Calculated properties

MgZnO2 in P4/mmm
functional: revPBE+D3(BJ)
unit cell volume: 38.73 Å³
number of formula units Z: 1

trigonal RbK₃Na₂As₂ in P3m1, trigonal
functional: HSE06
unit cell volume: 269.0 Å³
number of formula units Z: 1

monoclinic Rb₂TlGaBr₄ in P2/m, monoclinic
functional: r²SCAN+rVV10
unit cell volume (8 atoms): 292.6 Å³
volume per atom: 36.57 Å³

tetragonal Cs₅Cd₄As₂Te₂Br₃ in P4/mmm, tetragonal
functional: r2SCAN
unit cell volume (16 atoms): 583.7 Å³